1. CrNiP [Pnma]: r²SCAN absolute value of the nuclear quadrupole coupling constant of nickel 3.19 MHz, highest nuclear quadrupole resonance frequency of nickel 1.59 MHz, principal EFG component Vzz at the P site 1.18 ×10²¹ V/m², ηQ(P) 0.30
2. Hf(HPO₃)₂ [P3̄]: r²SCAN+rVV10 absolute value of the nuclear quadrupole coupling constant of oxygen 5.48 MHz, highest nuclear quadrupole resonance frequency of oxygen 1.64 MHz
3. CaCo₂SiB [I4mm]: r²SCAN absolute value of the nuclear quadrupole coupling constant of cobalt 8.06 MHz, highest nuclear quadrupole resonance frequency of cobalt 1.70 MHz, principal EFG component Vzz at the Si site 1.80 ×10²¹ V/m², ηQ(Si) 0.00, principal EFG component Vzz at the B site 1.47 ×10²¹ V/m², ηQ(B) 0.00
4. Zr₂Pd₂Sn [P4/mbm]: r²SCAN absolute value of the nuclear quadrupole coupling constant of palladium 92.2 MHz, highest nuclear quadrupole resonance frequency of palladium 24.6 MHz, principal EFG component Vzz at the Sn site 8.67 ×10²¹ V/m², ηQ(Sn) 0.00
5. Rb3VO3S [P21/m]: r²SCAN absolute value of the nuclear quadrupole coupling constant of sulfur 6.77 MHz, highest nuclear quadrupole resonance frequency of sulfur 3.39 MHz
6. BaBe2MnCl8 [R-3]: r²SCAN+U absolute value of the nuclear quadrupole coupling constant of beryllium 0.041 MHz, highest nuclear quadrupole resonance frequency of beryllium 0.020 MHz, principal EFG component Vzz at the Mn site -0.72 ×10²¹ V/m², ηQ(Mn) 0.00, absolute value of the nuclear quadrupole coupling constant of manganese 5.73 MHz, highest nuclear quadrupole resonance frequency of manganese 1.72 MHz
7. NaLiO [P4/nmm]: r²SCAN absolute value of the nuclear quadrupole coupling constant of lithium 0.053 MHz, highest nuclear quadrupole resonance frequency of lithium 0.026 MHz, principal EFG component Vzz at the O site 0.73 ×10²¹ V/m², ηQ(O) 0.00, absolute value of the nuclear quadrupole coupling constant of oxygen 0.455 MHz, highest nuclear quadrupole resonance frequency of oxygen 0.136 MHz
8. CaAu₃Sb [P2₁/c]: r²SCAN absolute value of the nuclear quadrupole coupling constant of antimony 146 MHz, highest nuclear quadrupole resonance frequency of antimony 39.0 MHz
9. Sc₃ZrNi [C2/m]: r²SCAN absolute value of the nuclear quadrupole coupling constant of nickel 7.18 MHz, highest nuclear quadrupole resonance frequency of nickel 3.63 MHz
10. BaCaSbF₇ [P2₁/c]: r²SCAN absolute value of the nuclear quadrupole coupling constant of calcium 2.26 MHz, highest nuclear quadrupole resonance frequency of calcium 0.455 MHz, principal EFG component Vzz at the Sb site -26.4 ×10²¹ V/m², ηQ(Sb) 0.25, absolute value of the nuclear quadrupole coupling constant of antimony 347 MHz, highest nuclear quadrupole resonance frequency of antimony 103 MHz
11. LiCu2Sn [P63/mmc]: r²SCAN absolute value of the nuclear quadrupole coupling constant of copper 10.6 MHz, highest nuclear quadrupole resonance frequency of copper 5.30 MHz, principal EFG component Vzz at the Sn site -12.4 ×10²¹ V/m², ηQ(Sn) 0.00
12. HfZrZn2Ga2 [P-3m1]: r²SCAN absolute value of the nuclear quadrupole coupling constant of zirconium 43.5 MHz, highest nuclear quadrupole resonance frequency of zirconium 13.0 MHz, principal EFG component Vzz at the Zn site 3.21 ×10²¹ V/m², ηQ(Zn) 0.00, absolute value of the nuclear quadrupole coupling constant of zinc 9.46 MHz, highest nuclear quadrupole resonance frequency of zinc 2.84 MHz
13. CeVI₆ [P3̄1m]: r²SCAN+U+rVV10 absolute value of the nuclear quadrupole coupling constant of iodine 337 MHz, highest nuclear quadrupole resonance frequency of iodine 92.9 MHz
14. Ba₃Zn₂Bi₂Sb₂ [C2/m]: r²SCAN+rVV10 absolute value of the nuclear quadrupole coupling constant of bismuth 186 MHz, highest nuclear quadrupole resonance frequency of bismuth 29.3 MHz, principal EFG component Vzz at the Sb site 38.6 ×10²¹ V/m², ηQ(Sb) 0.63, absolute value of the nuclear quadrupole coupling constant of antimony 507 MHz, highest nuclear quadrupole resonance frequency of antimony 143 MHz
15. Cs₂BaPbBr₆ [P2₁/c]: r²SCAN+rVV10 absolute value of the nuclear quadrupole coupling constant of barium 11.7 MHz, highest nuclear quadrupole resonance frequency of barium 6.22 MHz, principal EFG component Vzz at the Pb site 2.75 ×10²¹ V/m², ηQ(Pb) 0.57
16. Ba₂GaGeAs [Pmmn]: r²SCAN+rVV10 absolute value of the nuclear quadrupole coupling constant of gallium 47.6 MHz, highest nuclear quadrupole resonance frequency of gallium 23.9 MHz, principal EFG component Vzz at the Ge site 5.93 ×10²¹ V/m², absolute value of the nuclear quadrupole coupling constant of germanium 28.1 MHz, highest nuclear quadrupole resonance frequency of germanium 4.58 MHz
17. Ti₂NbIn [P4/mmm]: r²SCAN absolute value of the nuclear quadrupole coupling constant of niobium 73.4 MHz, highest nuclear quadrupole resonance frequency of niobium 12.2 MHz, principal EFG component Vzz at the In site -10.1 ×10²¹ V/m², ηQ(In) 0.00, absolute value of the nuclear quadrupole coupling constant of indium 188 MHz, highest nuclear quadrupole resonance frequency of indium 31.3 MHz
18. RbCoCl₃ [P6₃/mmc]: r²SCAN+U+rVV10 absolute value of the nuclear quadrupole coupling constant of cobalt 88.0 MHz, highest nuclear quadrupole resonance frequency of cobalt 18.9 MHz, principal EFG component Vzz at the Cl site -7.77 ×10²¹ V/m², ηQ(Cl) 0.39, absolute value of the nuclear quadrupole coupling constant of chlorine 15.4 MHz, highest nuclear quadrupole resonance frequency of chlorine 7.87 MHz
19. Rb₂CuCl₃F [Amm2]: r²SCAN+U+rVV10 absolute value of the nuclear quadrupole coupling constant of copper 40.1 MHz, highest nuclear quadrupole resonance frequency of copper 20.3 MHz, principal EFG component Vzz at the F site 9.50 ×10²¹ V/m², ηQ(F) 0.43
20. ScGa₂Sn [P4/mmm]: r²SCAN absolute value of the nuclear quadrupole coupling constant of gallium 25.2 MHz, highest nuclear quadrupole resonance frequency of gallium 12.7 MHz, principal EFG component Vzz at the Sn site 14.5 ×10²¹ V/m², ηQ(Sn) 0.00
21. BaZnP₂ [I4/mmm]: r²SCAN absolute value of the nuclear quadrupole coupling constant of zinc 2.52 MHz, highest nuclear quadrupole resonance frequency of zinc 0.756 MHz
22. HfCuZn₁₁ [C2/m]: r²SCAN absolute value of the nuclear quadrupole coupling constant of copper 5.42 MHz, highest nuclear quadrupole resonance frequency of copper 2.81 MHz
23. K₂(SH)I [P2₁/m]: r²SCAN+rVV10 absolute value of the nuclear quadrupole coupling constant of sulfur 32.5 MHz, highest nuclear quadrupole resonance frequency of sulfur 16.2 MHz, principal EFG component Vzz at the I site -1.64 ×10²¹ V/m², ηQ(I) 0.13, absolute value of the nuclear quadrupole coupling constant of iodine 27.2 MHz, highest nuclear quadrupole resonance frequency of iodine 8.15 MHz
24. BaAg₈In₄ [I4/mmm]: r²SCAN absolute value of the nuclear quadrupole coupling constant of indium 91.5 MHz, highest nuclear quadrupole resonance frequency of indium 15.2 MHz